SnGaCa$_{2}$N in P2$_{1}$/m, no. 11 was studied in r²SCAN, where its elastic constant (C46) equals 8.1 GPa.